Calculated properties

| Compound | Space group | Method | Result |
|---|---|---|---|
| MgCd2ZnO4 | Amm2 | PBEsol | volume of the unit cell (16 atoms) 221.8 Å³; volume per atom 13.86 Å³ |
| YCu2P2 | P-3m1 | SCAN+rVV10 | conventional cell volume (Z = 1) 82.73 Å³ |